DFT results

DFT (r2SCAN) predicts that Cd2SnSiAs4 [I-4] has an e-ph coupling parameter for 0.05 doped holes per atom using the r²SCAN functional of 0.329, a r2SCAN ω_ln for hole doping of 0.05 per atom of 12.9 meV, a superconducting critical temperature T_c at a hole doping of 0.05 per atom (anisotropic theory, r2SCAN) of 0.1 K and a superconducting T_c at 0.05 holes/atom (r2SCAN) of 0.1 K. DFT (r2SCAN) gives MgB₂C₂ [Pnnm] an e-ph coupling parameter for 0.05 doped holes per atom using the r²SCAN functional of 0.855, a r2SCAN ω_ln for hole doping of 0.05 per atom of 69.3 meV, a superconducting critical temperature T_c at a hole doping of 0.05 per atom (anisotropic theory, r2SCAN) of 48.2 K and a superconducting T_c at 0.05 holes/atom (r2SCAN) of 42.6 K.